Computed values

When MgCdZnAs₂ (I4₁/acd) is calculated with r²SCAN+rVV10, the volume of the unit cell is 3650 Å³ and the number of formula units Z is 32.

We ran PBEsol on Mg₂NbPd₃ (P4/mmm) and found that its volume of the unit cell (6 atoms) is 93.21 Å³ and its volume per atom is 15.53 Å³.

We ran PET-OMAD-S (machine-learned potential) on MgGa2SiAs4 (Ama2) and found that its volume of the unit cell (Z = 4) is 742.5 Å³.

When LuCo₃B₂ (P6/mmm) is calculated with BLYP, the volume of the unit cell is 66.24 Å³ and the number of formula units Z is 1.

We ran HSE06 on CsK2BiF6 (Cmmm) and found that its volume of the unit cell (20 atoms) is 386.8 Å³ and its volume per atom is 19.34 Å³.

When Pt4Ge4TeS3 (R3) is calculated with PBEsol, the volume of the unit cell (hexagonal axes) is 639.5 Å³ and the number of atoms in the cell is 36.

When RhAuPb₄ (I422) is calculated with PBEsol, the volume of the unit cell (Z = 2) is 280.1 Å³.

We ran HSE06 on Cd₄SSeTe₂ (R3m) and found that its volume of the unit cell (hexagonal axes, 24 atoms) is 746.9 Å³.